DFT results

r2SCAN gives Hf₄In₂CN [P3̄m1] (remark: metallic, and in good metals electrons carry most of the heat) a Pugh ratio (K/G) of 1.60, a compressional wave velocity of 4.77 km s⁻¹, a shear-wave speed cs of 2.79 km s⁻¹, an average acoustic velocity of 3.09 km s⁻¹, a Debye characteristic temperature of 357 K and a lower limit of lattice thermal conductivity of 0.87 W/(m·K). r2SCAN predicts that Ca₅Pd₄Pt [P4/mmm] has an incompressibility of 65 GPa. r2SCAN gives CsIrS₂ [P6₃/mmc] an a of 3.761 Å, a c-axis lattice parameter of 14.60 Å, a D_calc of 7.228 g/cc and an avg. NN distance rNN of 2.661 Å. r2SCAN+rVV10 predicts that Mn₂Se₃S [Pm] (at 600 K) (remark: metallic, and in good metals electrons carry most of the heat; the lattice part leaves out scattering by electrons, so may be too high) has a phononic part of the thermal conductivity for heat flow along the crystallographic a axis of 9.6 W/(m·K), a lattice contribution to the b-axis thermal conductivity of 11 W/(m·K) and a κL,c of 0.89 W/(m·K). r2SCAN gives Ti₄MnCo₅ [P4/mmm] a reflectance at a wavelength of 450 nm of 55 %, a reflectance at a wavelength of 550 nm of 51 %, a reflectance at a wavelength of 633 nm of 50 % and a reflectance at a wavelength of 650 nm of 49 %. r2SCAN+rVV10 predicts that Ti₃AuSb₅ [C2/m] has a D_calc of 8.11 g/cc, a formation energy with respect to competing phases of 90 meV/atom, a cohesive energy of 3.98 eV atom⁻¹ and a N(EF) of 0.68 per eV per atom. PET-OMAD-S (machine-learned potential) predicts that Al substituting for Ge in CoNiGe4 [Fmmm] (1 in 16) has a substitution energy of -0.6 eV. r2SCAN predicts that ScRhIrSn [I4̄m2] has a Sc 3d orbital occupancy per atom of 1.9, an occupied Sc 3d band center relative to the Fermi level of -2.90 eV, a Rh 4d orbital occupancy per atom of 8.5, an occupied Rh 4d band center relative to the Fermi level of -2.78 eV, an Ir 5d orbital occupancy per atom of 8.2 and an occupied Ir 5d band center relative to the Fermi level of -2.99 eV. r2SCAN+rVV10 gives InTi4Se8 [R-3m] an occupied Se 4p band center relative to the Fermi level of -3.46 eV. HSE12 gives the (001) face of baryte (BaSO₄) (10.7 Å film) a computed band-gap energy of 7.3 eV. r2SCAN+U predicts that the MgNiMn₃O₈ (0001) surface [R3̄m] has a specific surface energy of 0.9 J/m^2. r2SCAN gives Na₄Mg(SCN)₆ [P3̄1c] a highest polar longitudinal optical phonon frequency of 2173 cm^-1. r2SCAN+U+rVV10 gives RbCu2MoBr8 [P-1] a ΔEf of -0.8 eV atom⁻¹. r2SCAN+U+rVV10 gives MnGe₂I₆ [P3̄1m] a largest site-resolved magnetic moment of 4.62 μB, a magnetic polarization J of 0.00 T and an energetic preference for ferromagnetism over the lowest-lying alternative ordering of -1 meV per magnetic atom. HSE06 predicts that 3BS (Pb₄O₂(SO₄)(OH)₂) has a computed Eg^dir of 4.04 eV, a computed band gap in the presence of spin-orbit coupling of 3.60 eV and a computed minimum vertical band gap in the presence of SOC of 3.88 eV. r2SCAN+rVV10 gives YPSe₃S [P1̄] (at 300 K) a median mean free path of heat-carrying phonons of 13 nm, a median group speed of heat-conducting phonon modes of 1.8 km s⁻¹ and a median lifetime of the phonons responsible for heat conduction of 7.1 ps.